DFT results

At the DFT-LDA level, orthorhombic Si3GeO8 in Immm, orthorhombic shows a unit cell volume of 194.0 Å³ and a number of formula units Z of 2. At the GGA-PBE level, orthorhombic Nb5Ga13 in Cmmm, orthorhombic shows a unit cell volume of 586.2 Å³ and a number of formula units Z of 2. At the HISS level, Al2BiAsTe4 in P2/m shows a unit cell volume (Z = 1) of 214.1 Å³ and a volume per atom of 26.76 Å³. According to SevenNet-0 (machine-learned potential), orthorhombic KYLuF7 in Amm2, orthorhombic has a unit cell volume of 339.1 Å³ and a number of formula units Z of 2. At the GGA-PBEsol level, RbBi2 in Fd-3m shows a unit cell volume (24 atoms) of 866.6 Å³ and a volume per atom of 36.11 Å³. According to r²SCAN, rhombohedral Cu4Zn3 in R-3m, rhombohedral has a unit cell volume (hexagonal axes, 21 atoms) of 257.9 Å³ and a volume per atom of 12.28 Å³. At the r2SCAN+rVV10 level, monoclinic Ba3Ge2N2 in P2_1/m, monoclinic shows a unit cell volume (14 atoms) of 358.1 Å³. According to vdW-DF3-opt2, AcBiOTeS in P4/nmm has a unit cell volume of 269.3 Å³ and a number of formula units Z of 2. At the GGA-PBE level, orthorhombic In2GaSb3 in Imm2, orthorhombic shows a unit cell volume of 411.0 Å³ and a number of atoms in the cell of 12. At the r2SCANh level, Zn16Ti7SnO32 in C2/m shows a unit cell volume of 1211 Å³ and a number of atoms in the cell of 112. At the rigid-ion Morse (force field) level, tetragonal SrCaSn2O6 in P4/mmm, tetragonal shows a unit cell volume of 132.0 Å³ and a number of formula units Z of 1. At the r2SCAN+rVV10 level, monoclinic Cu2MgSiTe3Se in Cm, monoclinic shows a unit cell volume (Z = 2) of 413.9 Å³.